Computed values

Crystal, Symmetry, lab value, Method, Remark, Mean linear thermal expansion coefficient at 300 K [10⁻⁶/K], Mean Grüneisen parameter at 300 K
PdTe2 (palladium telluride), Pa-3, "PdTe2 (Cd(OH)2 (C6) type, P-3m1): linear thermal expansion coefficient = 30 10⁻⁶/K (along c, 293 to 557 K, high-temperature X-ray diffraction)", r²SCAN, "doubtful: the k-mesh, or the interpolation on it, may be too coarse", 11.79, 1.627